Calculated properties

r²SCAN gives orthorhombic Zn$_{5}$Rh (Immm, no. 71) an energy above hull of 30 meV/atom, a cohesive energy of 2.39 eV/atom, a states at Fermi level of 0.20 per eV per atom, an unenhanced Sommerfeld coefficient of 2.82 mJ/(mol K²) and a density of 8.77 g/cm³.
r²SCAN gives CsCl-type MnHg (Pm-3m) an energy above hull of 41 meV/atom, a cohesive energy of 1.80 eV/atom, a states at Fermi level of 0.46 per eV per atom, an unenhanced Sommerfeld coefficient of 2.16 mJ/(mol K²), a density of 11.62 g/cm³ and a formation energy with spin-orbit coupling of -0.019 eV/atom. Measurements on it find a formation enthalpy of -1 kcal/mol.
r²SCAN gives tetragonal Sn$_{4}$Ag$_{3}$Sr$_{2}$Ge (P$\bar{4}$m2, no. 115) an energy above hull of 49 meV/atom, a cohesive energy of 3.24 eV/atom, a states at Fermi level of 0.36 per eV per atom, an unenhanced Sommerfeld coefficient of 8.5 mJ/(mol K²), a density of 6.74 g/cm³ and a formation energy with spin-orbit coupling of -0.327 eV/atom.
r²SCAN predicts that monoclinic In$_{5}$ZnMg$_{6}$ (P2/m, no. 10) has an energy above hull of 27 meV/atom, a cohesive energy of 2.09 eV/atom, a states at Fermi level of 0.35 per eV per atom, an unenhanced Sommerfeld coefficient of 10.0 mJ/(mol K²) and a density of 4.98 g/cm³.
r²SCAN gives tetragonal Co$_{2}$CeSi$_{2}$ (I4/mmm, no. 139) an energy above hull of 0.0 meV/atom, a cohesive energy of 5.25 eV/atom, a states at Fermi level of 0.87 per eV per atom, an unenhanced Sommerfeld coefficient of 10.20 mJ/(mol K²) and a density of 6.84 g/cm³. When Co2CeSi2 (I4/mmm) is measured, the Sommerfeld coefficient is 10 mJ/(mol K²).
r²SCAN predicts that tetragonal Zn$_{2}$Ir$_{2}$NiCoTa$_{2}$ (P$\bar{4}$m2, no. 115) has an energy above hull of 19 meV/atom, a cohesive energy of 5.74 eV/atom, a states at Fermi level of 0.44 per eV per atom, an unenhanced Sommerfeld coefficient of 8.40 mJ/(mol K²), a density of 14.65 g/cm³ and a formation energy with spin-orbit coupling of -0.434 eV/atom.
r²SCAN gives rhombohedral InZr$_{2}$S (R3m, no. 160) an energy above hull of 114 meV/atom, a cohesive energy of 5.22 eV/atom, a states at Fermi level of 0.55 per eV per atom, an unenhanced Sommerfeld coefficient of 5.20 mJ/(mol K²) and a density of 6.57 g/cm³.
r²SCAN gives Mn4Co3Ni (I4/mmm) an energy above hull of 48 meV/atom, a cohesive energy of 4.15 eV/atom, a states at Fermi level of 0.78 per eV per atom, an unenhanced Sommerfeld coefficient of 14.72 mJ/(mol K²) and a density of 8.07 g/cm³.